Ni3Al (space group I4/mmm) by DFT-PBEsol (remark: doubtful: the average over energy may be far from the value at the Fermi level itself, and can even change the other way) -> electronic density of states near the Fermi level (within about 0.2 eV) 1.269 states/eV per atom
Ca₄Ag₃Au (space group P4/mmm) by DFT (r2SCAN) -> elastic stiffness C11 61.2 GPa, elastic stiffness C12 35.3 GPa, elastic stiffness C13 34.4 GPa, elastic stiffness C33 61.1 GPa, elastic stiffness C44 19.2 GPa, elastic stiffness C66 18.9 GPa
RbInSe (space group Cmcm), +2% strain applied along the [010] axis by MACE-MPA-0 (machine-learned potential) -> wavenumber of the lowest-lying optical phonon at the Brillouin zone centre (negative if imaginary) 39.68 cm-1
LuTa6Cl18 (space group R-3) by r2SCAN+rVV10 shifted to the HSE06 gap -> long-wavelength limit of the optical refractive index n_∞ 2.33, clamped-ion dielectric permittivity ε(∞) 5.45, index of refraction at 589 nm 1.73, long-wavelength birefringence 0.002
MgCr₂HfS₆ (space group R3) by DFT (r2SCAN) -> bulk modulus 91 GPa
Cu₇In (space group Fm3̄m) by DFT (r2SCAN) (remark: metallic, and in good metals electrons carry most of the heat) -> electronic thermal conductivity from the Wiedemann–Franz law at 300 K 190 W m-1 K-1, bulk/shear modulus ratio 2.87, speed of sound (longitudinal) 4.77 km/s, shear wave velocity 2.32 km/s, mean sound velocity v_m 2.61 km/s, Debye temperature 333 K, κ_ph,min 0.96 W m-1 K-1
K₂VCl₄F₂ (space group C2/m) by r2SCAN+U -> effective electron mass at 18° to the c direction 12 m_e, m_e* at 18° from the (100) plane normal 21 m_e, m_e* along b 46 m_e
MnTe₂S₆ (space group C2/m), two-dimensional structure, 1L nanosheet by r2SCAN+rVV10 -> total magnetic moment per atom 0.33 μ_B/atom
RaAgSF (space group P4/nmm) by hybrid DFT (HSE06) -> theoretical minimum direct band gap 2.250 eV
Mg₄AgSn (space group C2/c) by DFT (r2SCAN) -> average Bader charge of Mg 1.36 e, average Bader charge of Ag -2.52 e, average Bader charge of Sn -2.90 e
Sc₂Rh₅Si (space group Pbam) by DFT (r2SCAN) -> surface energy of the most stable facet and termination 1.99 J/m²
AuCu₂In (space group I4̄m2) by hybrid DFT (HSE06) -> theoretical E_gap 0.00 eV
TiCoPdAl (space group F4̄3m) by DFT (r2SCAN) -> total magnetic moment per atom 0.00 μ_B/atom
Mn(N₂H₄)(SO₄) (space group Pccn) by DFT (r2SCAN) -> elastic stiffness C11 50.2 GPa, elastic stiffness C12 20.2 GPa, elastic stiffness C13 29.5 GPa, elastic stiffness C22 69.9 GPa, elastic stiffness C23 24.4 GPa, elastic stiffness C33 82.2 GPa
B₄P₃Sb (space group P3m1), +0.5% strain applied along the [11̄00] axis by hybrid DFT (HSE06) -> theoretical minimum direct band gap 1.889 eV
Ca₂SiTe₄ (space group I4̄2m) by GAM -> average volume per atom 44.6 Å^3/atom